Mo2C (space group P-3m1) / r2SCAN+D3(BJ)-ATM / conventional cell volume (3 atoms) 37.22 Å³ / volume per atom 12.41 Å³
Ba2CoKN (space group P4/mmm) / PET-OMat-S (machine-learned potential) / unit cell volume 138.3 Å³ / number of formula units Z 1 / volume per atom 27.65 Å³
luzonite-type InGa3P4 / DFT-r2SCAN / unit cell volume 172.2 Å³ / number of formula units Z 1
ilmenite-type LiTaO3 (space group R-3) / SevenNet-l3i5 (machine-learned potential) / conventional cell volume (hexagonal axes, Z = 6) 348.5 Å³
orthorhombic Li2SiO3 (space group Cmc2_1) / rigid-ion Morse (force field) / volume of the conventional unit cell (Z = 4) 240.5 Å³
rhombohedral ZrTi2NbN4 (space group R3m) / MACE-MPA-0 (machine-learned potential) / unit-cell volume (hexagonal axes, 24 atoms) 253.8 Å³
orthorhombic KIr4Ge2 (space group Cmmm) / DFT-r2SCAN / volume of the conventional unit cell (Z = 2) 241.4 Å³
triclinic CsIO2F4 (space group P-1) / r2SCAN+rVV10 / volume of the unit cell 138.1 Å³ / number of formula units Z 1 / volume per atom 17.26 Å³
SiS2-type BeCl2 / DFT-r2SCAN / conventional cell volume (12 atoms) 284.5 Å³ / volume per atom 23.71 Å³
tetragonal Ga2MoO6 (space group P4_2/mnm) / r2SCAN+rVV10 / unit cell volume 184.3 Å³ / number of formula units Z 2 / volume per atom 10.24 Å³
hexagonal SiP2O7 (space group P6_3/m) / MACE-MPA-0 (machine-learned potential) / unit cell volume (20 atoms) 240.4 Å³
trigonal GeSiO4 (space group P321) / rigid-ion Morse (force field) / unit cell volume 218.1 Å³ / number of formula units Z 2
orthorhombic HfZrNbN3 (space group Imm2) / DFT-PBE / volume of the unit cell (12 atoms) 137.9 Å³
orthorhombic Ta2ZnAl (space group Amm2) / DFT-r2SCAN / unit cell volume 129.6 Å³ / number of atoms in the cell 8
AuAlSe2 (space group I-42d) / mBEEF / unit cell volume 382.4 Å³ / number of formula units Z 4
orthorhombic Ti2VAlN2 (space group Imm2) / PET-OMat-S (machine-learned potential) / conventional cell volume (12 atoms) 142.0 Å³
Li2TlIn (space group Fm-3m) / DFT-PBEsol / cell volume V (Z = 4) 308.5 Å³ / volume per atom 19.28 Å³
AuPt2Sn (space group P4/mmm) / DFT-PBEsol / conventional cell volume (4 atoms) 66.91 Å³ / volume per atom 16.73 Å³
tetragonal ordered K0.5Na0.5H (space group P4/mmm) / DFT-r2SCAN / conventional cell volume 75.56 Å³ / number of atoms in the cell 4
orthorhombic Ta2ZnSn (space group Pmmm) / PET-OMat-S (machine-learned potential) / unit-cell volume (Z = 1) 72.66 Å³
Ta3Pd2 (space group I4/mmm) / DFT (LDA) / unit-cell volume 159.4 Å³ / number of formula units Z 2
rhombohedral Cs4EuMg3F12 (space group R-3m) / DFT-r2SCAN / conventional cell volume (hexagonal axes, Z = 3) 1057 Å³ / volume per atom 17.62 Å³
rhombohedral Cu2TaNbO6 (space group R3) / PBE+U / volume of the unit cell (hexagonal axes) 342.9 Å³ / number of formula units Z 3 / volume per atom 11.43 Å³
NbIrSn (space group F-43m) / DFT-r2SCAN / conventional cell volume (12 atoms) 238.9 Å³ / volume per atom 19.90 Å³